Simulation summary

Q: What does r2SCAN+rVV10 give for monoclinic AlK₃Se₃ in #14?
A: The cell volume is 846.4 Å³ and the number of atoms in the cell is 28.

Task: estimate the PBE+D3(BJ) result for rhombohedral SbAsI₆ in #146.
Answer: cell volume (hexagonal axes, Z = 3) 919.7 Å³

Task: estimate the r²SCAN result for Ca2AuZn3 in Cm.
Answer: cell volume 250.7 Å³ and number of atoms in the cell 12

Q: What does EAM (force field) give for L12 AgAu₃ in #221?
A: The cell volume is 67.21 Å³, the number of formula units Z is 1 and the volume per atom is 16.80 Å³.

Q: What does PBEsol give for rhombohedral Sn₄Cu₂In in #166?
A: The cell volume (hexagonal axes) is 472.5 Å³ and the number of formula units Z is 3.

Task: estimate the r²SCAN result for β-LaSc₃B₄O₁₂.
Answer: cell volume (hexagonal axes) 667.8 Å³, number of atoms in the cell 60 and volume per atom 11.13 Å³

Task: estimate the r2SCAN+U+rVV10 result for monoclinic Fe₂NiBr₈ in #12.
Answer: cell volume 641.7 Å³ and number of formula units Z 2

Q: What does PET-OMat-S (machine-learned potential) give for monoclinic Ni₂PtTiSi₄ in #6?
A: The cell volume is 114.6 Å³ and the number of atoms in the cell is 8.

Q: What does PBEsol give for InTi₂C MAX phase?
A: The cell volume (Z = 2) is 117.4 Å³.

Q: What does r2SCANh give for orthorhombic MnO₂ in #61?
A: The cell volume is 227.3 Å³ and the number of formula units Z is 8.

Q: What does r²SCAN give for VMo2NbO8 in P2/m?
A: The cell volume is 130.2 Å³ and the number of atoms in the cell is 12.

Q: What does PBE give for trigonal Ga₂NP in #156?
A: The cell volume (Z = 3) is 193.3 Å³.

Q: What does PBEsol give for cubic InPtMg in #216?
A: The cell volume is 249.7 Å³ and the number of formula units Z is 4.

Q: What does PBEsol give for cubic In in #223?
A: The cell volume is 205.5 Å³, the number of atoms in the cell is 8 and the volume per atom is 25.69 Å³.

Q: What does TM give for cubic SnP₂ in #205?
A: The cell volume (12 atoms) is 247.3 Å³.

Q: What does optB88-vdW give for orthorhombic Zn₂HgTe₃ in #44?
A: The cell volume is 378.0 Å³, the number of atoms in the cell is 12 and the volume per atom is 31.50 Å³.